Computed values

At the r2SCAN level, Ba2HfTcO6 in No. 225 shows an absolute value of the spin moment μS at the Tc site (SOC included) of 1.66 μB.
At the r²SCAN+rVV10 level, a neutral Sn-site vacancy in stannite Cu2HgSnTe4 (at the Sn-rich extreme) shows a ΔEf without atomic relaxation of 2.55 eV.
At the PBEsol level, V2BS in No. 194 shows an enthalpy of formation of -0.83 eV/atom.
At the r2SCAN level, HfZr3Sn2N2 in No. 156 shows a modulus of elasticity in shear of 79.8 GPa, a Young's modulus of elasticity of 203 GPa, a Poisson's coefficient ν of 0.28, a mass density of 8.70 g/cm3, a hydrostatic bulk modulus of 150 GPa and an AU of 0.13.
At the r²SCAN+rVV10 level, K3MnPu2S6 in No. 12 shows an enthalpy of formation of -1.70 eV/atom.
At the r2SCAN level, YNiSn2 in Cmcm shows an unscreened Drude plasma energy of 4.11 eV, a smallest eigenvalue of the unscreened plasma frequency tensor of 3.41 eV, a lowest plasmon excitation energy of 14.23 eV, an opaque-surface solar absorptance α_sol of 47 %, a luminous transmittance of a 10 nm thick film of 24 % and a hyperbolic bandwidth of 0.00 eV.
At the r2SCAN level, MgCd2S3 in No. 44 shows an elastic constant C11 of 91.1 GPa, an elastic constant C12 of 36.2 GPa, an elastic constant C13 of 53.6 GPa, an elastic constant C22 of 91.0 GPa, an elastic constant C23 of 53.2 GPa and an elastic constant C33 of 72.8 GPa.
According to r2SCAN, Mg2CrN3 in No. 36 has a K/μ of 2.49, a compressional wave velocity of 6.79 km s⁻¹, a S-wave velocity VS of 3.47 km s⁻¹, an average elastic wave velocity vm of 3.89 km s⁻¹, a characteristic Debye temperature Θ of 511 K and a minimal lattice thermal conductivity (k_min) of 1.5 W/m·K.
According to r²SCAN + SOC, CsYbBr3 in No. 221 has a VB spin splitting of 0.00 meV, a linear-in-k valence-band spin-splitting parameter of 0.00 eV Å, a SOC-induced conduction-band spin splitting of 0.00 meV and a conduction-band spin-splitting coefficient α of 0.00 eV Å.
At the r²SCAN + SOC level, hole transport in Pb4Zr3TiO12 in No. 8 shows a highest power factor normalised by the relaxation time at 300 K with a Seebeck coefficient of magnitude no less than 100 microvolts per K of 13 ×10¹⁰ W/(m K² s).
At the r2SCAN level, Pt2ZnGa in P4/mmm shows an enthalpy of formation of -0.61 eV/atom.
At the PBEsol level, V2Ru3Zn in No. 123 (uniaxial ε_[001] = -2.4%, ε⊥ = 0) shows a lowest zone-centre optic mode frequency (negative when imaginary) of 125.0 cm-1.
According to r²SCAN+rVV10, a film of hexagonal zinc(0001) on rhombohedral indium fluoride (0001) (remark: this method failed a lab check: work of separation) has an interfacial work of separation of 0.565 J/m2.
At the r²SCAN+rVV10 level, a film of fcc aluminum(111) on orthorhombic calcium orthostannate (010) shows a shortest interatomic distance across the interface of 1.73 Å and an interfacial dipole of -0.522 eV.
At the r²SCAN+rVV10 level, Ag2AuGeSe4 in No. 82 shows a plasma energy of 2.58 eV, an rms Fermi velocity ⟨v_F²⟩^(1/2) of 2.81 ×10⁵ m/s, a ρ0λ product of 23.5 ×10⁻¹⁶ Ω m², a minimum plasma frequency of 2.46 eV, a maximum plasma frequency of 2.63 eV and a ρλ product along the best axis of 21.1 ×10⁻¹⁶ Ω m².
According to r2SCAN, SrTiSi3O9 in No. 188 (300 K) has a κ_lat of 3.0 W/m·K, a kL (no isotope scattering) of 3.0 W/m·K, a lattice thermal conductivity including grain-boundary scattering (100 nm grains) of 2.5 W/m·K, a phonon thermal diffusivity Dph of 1.4 mm²/s, a heat capacity at constant volume (Cv) of 2.10 MJ/(m³ K) and a heat-capacity-weighted mean anharmonic linewidth relative to frequency (%) of 2.1.
According to r²SCAN+rVV10, amorphous Zn62Ga38 oxide (remark: a learned potential made the glass; this method failed its lab check; its conductivities tend to be low) has an Allen–Feldman thermal conductivity κAF at 300 K of 0.795 W/m·K and a thermal diffusivity coefficient at 300 K of 0.300 mm²/s.
At the r²SCAN+rVV10 with HSE06 band edges level, Cmcm CaPtO3(110) on Fm-3m GeTe(110) shows a valence band offset Ev(CaPtO3) − Ev(GeTe) of -1.22 eV and a conduction band offset Ec(CaPtO3) − Ec(GeTe) of 1.61 eV.
At the r²SCAN+rVV10 level, monoclinic K2SnBr6 shows a density of states effective mass for electrons of 0.62 m_0, an effective density of states in the conduction band at 300 K of 1.2e+19 per cm³, an energy separation to the next conduction band of 0.67 eV, a hole mass of 3.5 m_0, an effective hole mass for density of states calculations of 7.3 m_0 and a valence-band effective DOS at 300 K of 5e+20 per cm³.
According to PBEsol+D3, Rb3Li3Zn2CdS6 in No. 22 (remark: doubtful: it includes the strain energy of another functional's geometry) has a formation energy referenced to the I-4m2 phases of RbLiCdS2 and RbLiZnS2 of -0.800 meV per atom.
At the r²SCAN + SOC level, holes in SC16 GaAs in Pa-3 (remark: The undoped crystal's own electrons and holes change the coefficient by 10 μV/K or more up to 10¹⁹ per cm³ at 300 K, up to 10¹⁹ at 600 K and up to 10²⁰ at 900 K, and the second set's often at heavier doping and lower temperature too. Those values, of which some even have their sign reversed, hang on the gap, and on giving electrons and holes the same relaxation time. r2SCAN can close a real gap) shows a Seebeck coefficient (1e+18 cm⁻³ doping, 600 K) of -64 μV/K, a Seebeck coefficient (1e+19 cm⁻³ doping, 600 K) of 40 μV/K, a Seebeck coefficient (1e+20 cm⁻³ doping, 600 K) of 155 μV/K and a Seebeck coefficient (1e+21 cm⁻³ doping, 600 K) of 59 μV/K.
At the HSE06 level, Ruddlesden-Popper Sr2HfO4 shows a calculated direct gap Eg,dir of 5.466 eV.
According to r²SCAN+rVV10, Sr6BiSb2As in No. 14 has a K/μ of 2.52, a compressional wave velocity of 3.18 km s⁻¹, a S-wave velocity VS of 1.62 km s⁻¹, an average elastic wave velocity vm of 1.82 km s⁻¹, a characteristic Debye temperature Θ of 159 K and a minimal lattice thermal conductivity (k_min) of 0.31 W/m·K.
At the PBEsol level, the (10-10) surface of Hf6Sn2Ge in No. 189 (6.5 Å thick film) shows a specific surface energy of 2.00 J/m2.
According to r²SCAN+D4, Li14Pt5B10C10 in No. 166 has an enthalpy of formation of -0.45 eV/atom.
According to r²SCAN+rVV10, R-3m KLaO2(10-14) on C2/c BiVO4(010) has an interfacial work of separation of 1.04 J/m2, a shortest interatomic distance across the interface of 2.11 Å and an interfacial dipole of -2.49 eV.
According to r2SCAN, La2PdAu3Ge4 in No. 99 has an imaginary dielectric function ε2 (interband only) at 0.5 eV of 55, an imaginary dielectric function ε2 (interband only) at 0.75 eV of 32, an imaginary dielectric function ε2 (interband only) at 1 eV of 28, an imaginary dielectric function ε2 (interband only) at 1.25 eV of 18, an imaginary dielectric function ε2 (interband only) at 1.5 eV of 17 and an imaginary dielectric function ε2 (interband only) at 2 eV of 19.
At the r2SCAN level, 312 MAX phase Hf3SnC2 shows an enthalpy of formation of -0.95 eV/atom.
At the r²SCAN+U level, MgVSi2O6 in C2/c (at 600 K) shows a κ_lat of 4.7 W/m·K, a kL (no isotope scattering) of 4.8 W/m·K, a lattice thermal conductivity including grain-boundary scattering (100 nm grains) of 3.9 W/m·K, a phonon thermal diffusivity Dph of 1.5 mm²/s, a heat capacity at constant volume (Cv) of 3.26 MJ/(m³ K) and a heat-capacity-weighted mean anharmonic linewidth relative to frequency (%) of 2.9.
According to r2SCAN, Mg3HgS2Se2 in No. 160 (fixed Cd3HgS2Se2 cell) has a mean nearest-neighbour (NN) spacing of 2.579 Å and a mean Mg-site bond distance (CN = 4) of 2.601 Å.
At the PBEsol level, Al3NP2 in P63mc shows a lowest zone-centre optic mode frequency (negative when imaginary) of 57.05 cm-1.
At the r²SCAN+rVV10 level, BaCe2Si2S8 in No. 9 shows a formation energy relative to the convex hull of 0.0 meV per atom, an energy of cohesion of 5.22 eV/atom and a mass density of 3.74 g/cm3.